Computed values

orthorhombic Tl₂TeS₂ [Cmc2₁, No. 36] by HSEsol -> volume of the conventional unit cell 559.2 Å³, number of formula units Z 4
HgCd4S5 [I-4] by DFT-HSE06 -> cell volume 511.2 Å³, number of formula units Z 2
orthorhombic Mn₅Rh₆Sn [Immm, No. 71] by DFT-r2SCAN -> cell volume (24 atoms) 347.3 Å³
tetragonal PbHgTe₂ [P4/mmm, No. 123] by r2SCAN+rVV10 -> unit cell volume 124.6 Å³, number of atoms in the cell 4, volume per atom 31.14 Å³
orthorhombic Ni₂GeSi [Pmn2₁, No. 31] by DFT-PBEsol -> volume of the unit cell (8 atoms) 99.74 Å³
orthorhombic Ag₂CrO₄ by DFT-r2SCAN -> unit-cell volume 383.3 Å³, number of atoms in the cell 28
tetragonal Hf₂Nb₂Ga [I4/mmm, No. 139] by OFR2 -> volume of the conventional unit cell 184.3 Å³, number of formula units Z 2, volume per atom 18.43 Å³
monoclinic Cd₇S₄TeSe₂ [Cm, No. 8] by r2SCAN+D4 -> volume of the unit cell (Z = 2) 763.5 Å³
Zr3O5Se [R-3m] by r2SCAN+rVV10 -> unit-cell volume (hexagonal axes, 54 atoms) 713.9 Å³, volume per atom 13.22 Å³
hexagonal HgMo₇Si₁₄N₂₈ [P-6, No. 174] by DFT-r2SCAN -> unit cell volume (50 atoms) 696.0 Å³
hexagonal SnSe [P6₃mc, No. 186] by r2SCAN+rVV10 -> unit cell volume 117.0 Å³, number of formula units Z 2
orthorhombic In₂Al₃P₃As₂ [Imm2, No. 44] by DFT-r2SCAN -> unit cell volume 468.4 Å³, number of formula units Z 2, volume per atom 23.42 Å³
Ni5GaAs [P4/mmm] by DFT-r2SCAN -> cell volume 83.31 Å³, number of formula units Z 1, volume per atom 11.90 Å³
marcasite-type RuN₂ by PET-OMat-S (machine-learned potential) -> volume of the conventional unit cell 54.72 Å³, number of formula units Z 2, volume per atom 9.119 Å³
trigonal Cs₆OSe₂ [P-3m1, No. 164] by DFT-PBEsol -> volume of the unit cell 332.7 Å³, number of formula units Z 1
AlB3N3P [R3m] by HSE12s -> cell volume V (hexagonal axes) 201.2 Å³, number of formula units Z 3
rhombohedral RuIr [R-3m, No. 166] by DFT-PBEsol -> unit-cell volume (hexagonal axes) 82.22 Å³, number of atoms in the cell 6
cubic WO₃ by RPBE -> unit cell volume (Z = 1) 57.18 Å³
Ta3Si4 [I4/mmm] by rVV10 -> unit cell volume 219.0 Å³, number of atoms in the cell 14
orthorhombic PbVO₃Cl [Pnma, No. 62] by DFT-PBEsol -> volume of the unit cell 376.4 Å³, number of formula units Z 4
orthorhombic LaY₂Sb [Cmcm, No. 63] by r2SCAN+rVV10 -> unit-cell volume (Z = 4) 506.2 Å³
tetragonal Ba₂CoFeO₆ [P4mm, No. 99] by r2SCAN+U -> unit-cell volume 124.1 Å³, number of atoms in the cell 10
monoclinic Hf₂GaN [Cm, No. 8] by PET-OMAD-S (machine-learned potential) -> unit-cell volume 121.7 Å³, number of atoms in the cell 8
trigonal Zn₂SSe [P3m1, No. 156] by rev-vdW-DF2 -> volume of the unit cell 285.7 Å³, number of formula units Z 3